DFT results

amorphous C57H43 (1.825 g/cc) was studied in r2SCAN+rVV10 (remark: a learned potential made the glass), where its vibrational entropy at 300 K equals 0.640 k_B per atom and its zero-point energy equals 229 meV/atom.
zirconium tungsten oxide (ZrWO5) in P-1 was studied in PET-MAD, harmonic, on a structure that the potential relaxed and DFT didn't, where its ratio of the lowest phonon gap's upper edge to its lower (1 if there is no gap) by a learned potential equals 1, its zero-point energy by a learned potential equals 69.9 meV per atom and its vibrational entropy at 298 K by a learned potential equals 134.4 J/(mol K).